Calculated properties

Task: estimate the DFT (r2SCAN) result for interstitial Cl at the SiO2/Si0.75Ge0.25(001) interface (at a coverage of 1.66 × 10¹⁴ atoms cm⁻²) (remark: another sort of site lies lower; a nearly equal site gives another shift; includes band bending; a lone dopant may differ; an idealized interface; this method failed its lab check).
Answer: ΔV_dopant (electron energy, SiO2 − Si0.75Ge0.25) 0.32 eV

Task: estimate the hybrid DFT (HSE06) result for phosphorus substituted for germanium or silicon at the interface between SiO2 and the Si0.75Ge0.25(001) substrate (at a coverage of 1.66 × 10¹⁴ atoms cm⁻²) (remark: a nearly equal site gives another shift; includes band bending; an idealized interface; this method failed its lab check).
Answer: ΔV_dopant (electron energy, SiO2 − Si0.75Ge0.25) -0.82 eV